Simulation summary

Task: estimate the r2SCAN+rVV10 result for the PbS(111) (Fm-3m)/MgCl<sub>2</sub>(0001) (P-3m1) interface.
Answer: work of separation (WoS) 0.129 J/m2, smallest cross-interface atomic separation 3.44 Å and dipole potential step across the interface 0.192 eV

Task: estimate the r2SCAN+D3(BJ)-ATM result for the (100) surface of K3OBr (space group P4/mbm) (7.3 Å film).
Answer: specific surface energy 0.36 J/m2

Q: What does DFT-r2SCAN give for the (10-1) surface of Ba2CaUO6 (space group P21/c) (ending in O over O, from the bulk band edges)?
A: The CBM depth below vacuum is 3.34 eV.

Task: estimate the DFT-HSE06 result for Sr3Ag2Mg2P4 (space group P-3m1).
Answer: calculated E<sub>gap</sub> 0.86 eV

Task: estimate the DFT-PBEsol result for AuAgIn<sub>3</sub>Sn (space group #25) (remark: without LO-TO splitting).
Answer: highest Γ-point phonon frequency 150 cm⁻¹

Q: What does r2SCAN + SOC give for holes in Na<sub>3</sub>Sn<sub>2</sub>ClF<sub>6</sub> (space group #167)?
A: The S (600 K, doping 1e+18 cm⁻³) is 744 uV/K, the S (600 K, doping 1e+19 cm⁻³) is 546 uV/K, the S (600 K, doping 1e+20 cm⁻³) is 347 uV/K and the S (600 K, doping 1e+21 cm⁻³) is 149 uV/K.

Q: What does DFT-r2SCAN give for Sc<sub>2</sub>Pd<sub>2</sub>Si (space group #15)?
A: The density of electronic states at ε<sub>F</sub> is 0.46 per eV per atom.

Q: What does r2SCAN-L give for IrNiSi2 (space group Pmc21)?
A: The average volume per atom is 13.3 Å³/atom.

Q: What does BEEF-vdW give for a (110) film of Ag<sub>3</sub>CuAl<sub>2</sub> (~9 Å thick, indexed on the ordered crystal's axes)?
A: The workfunction is 4.63 eV.

Q: What does r2SCAN+rVV10 give for Cd(SH)2 (space group P-1)?
A: The conduction-band effective mass is 0.31 mₑ.

Q: What does DFT-PBEsol give for La<sub>2</sub>AlTe (space group #123)?
A: The ρλ product along [001] is 18.02 10⁻¹⁶ Ω m².

Q: What does WC give for anti-K2NiF4-type Ca<sub>4</sub>Bi<sub>2</sub>O (ε_[100] = +1.5%, uniaxial)?
A: The average volume per atom is 26.1 Å³/atom.

Q: What does DFT-HSE06 give for MnAsS<sub>4</sub> (space group #12)?
A: The calculated E<sub>gap</sub> is 0.00 eV.

Task: estimate the DFT-PBEsol result for Zn<sub>3</sub>TeN<sub>4</sub> (space group #121).
Answer: lowest optical phonon frequency at Γ (imaginary shown as negative) 139.8 cm⁻¹

Q: What does r2SCAN with HSE06 band edges give for Ti on the Ta site in scandium tantalate (ScTaO<sub>4</sub>) (space group #30)?
A: The unpaired electron number in the q = +2 state is 1, the unpaired electron number in the q = +1 state is 0.00, the unpaired electron number in the q = 0 state is 1, the unpaired electron number in the q = -1 state is 0.00 and the unpaired electron number in the q = -2 state is 1.

Task: estimate the r2SCAN+DMFT at 600 K with a fixed double counting result for Nb<sub>2</sub>Fe<sub>3</sub>Zn (space group #194) (double counting: fixed, bands: r2scan, kelvin: 600).
Answer: share of the density of states projected onto magnetic ions at the poorer gap edge in dynamical mean-field theory (0 if there is no gap or a wide band sets it) 0.00 %